{"compound": "AuCuSn", "space_group": "I4/mmm, #139", "system": "+0.5% biaxial strain parallel to (001)", "method": "PBEsol", "near-Fermi-level density of states (DOS, window half-width ≈ 0.2 eV) [states/eV per atom]": 0.294, "strain-induced change in total energy [meV/atom]": 0.380, "mean in-plane stress σ_∥ (positive = tensile) [GPa]": 0.547}
{"compound": "H3O6RbSe2", "space_group": "P2_12_12_1, #19", "method": "BLYP", "ΔE_f [eV atom⁻¹]": -1.00}
{"compound": "Mg4STe3(210) slab", "space_group": "Pmn2_1, #31", "method": "r2SCAN+rVV10", "surface formation energy [J/m^2]": 0.48}
{"compound": "AgS3SrY", "space_group": "C2/m, #12", "method": "r2SCAN shifted to the HSE06 gap", "RI at 589 nm (vibration direction 5° from a)": 2.53, "n(589 nm) nearly ⊥ ab": 2.58, "index of refraction for b-polarized light (589 nm)": 2.59}
{"compound": "Cr2Fe3MnO24P6", "space_group": "P1, #1", "method": "r2SCAN+U", "second-order elastic constant C44 [GPa]": 52.5, "second-order elastic constant C55 [GPa]": 49.9, "second-order elastic constant C66 [GPa]": 40.4, "second-order elastic constant C14 [GPa]": -0.8, "second-order elastic constant C15 [GPa]": -18.1, "second-order elastic constant C16 [GPa]": 11.6}
{"compound": "Cu2O4Tl3", "space_group": "C2/c, #15", "method": "r²SCAN", "convex hull distance ΔE_hull [meV/atom]": 36, "energy of cohesion [eV atom⁻¹]": 3.52, "ρ_calc [g/cc]": 8.55, "heat of formation with spin-orbit effects included [eV atom⁻¹]": -0.657}
{"compound": "Zn4P6N12S", "space_group": "I-43m", "system": "interstitial N, in equilibrium with the phases into which the crystal would decompose", "method": "r2SCAN with HSE06 band edges", "remark": "further charges may be stable", "formation energy (E_F = E_g/2) [eV]": 4.51}
{"compound": "chalcopyrite As2CdGe", "system": "substitutional carbon impurity at the arsenic site, defect formation energy minimized over growth conditions", "method": "r2SCAN+rVV10 with HSE06 band edges", "formation energy at the VBM for charge state 0 [eV]": 2.75, "formation energy at the VBM for charge state -1 [eV]": 2.77}